## Co5Ni in #65, -0.8% uniaxial strain along [100]
HSEsol results
density of states within about 0.2 eV of the Fermi energy: 0.339 states/eV per atom
near-E_F spin polarization: -45.33 %
maximum atom-resolved spin moment: 2.094 μ_B
ΔE vs. the undeformed cell: 0.257 meV atom⁻¹
uniaxial stress (tension positive): -0.827 GPa

## Mg5In in Amm2
r2SCAN meta-GGA results
density of states within about 0.2 eV of the Fermi energy: 0.399 states/eV per atom
Voigt–Reuss–Hill shear modulus: 19.60 GPa
E_VRH: 50.90 GPa
isotropic Poisson ratio (VRH): 0.299
longitudinal sound speed in the polycrystalline material: 4.857 km/s
polycrystalline shear wave velocity: 2.602 km/s

## Ir7Al in #139, on the lattice of Ni7Al
HSE06 hybrid DFT results
density of states within about 0.2 eV of the Fermi energy: 0.404 states/eV per atom

## RbKSe6 in #12
SG4 results
density of states within about 0.2 eV of the Fermi energy: 0.839 states/eV per atom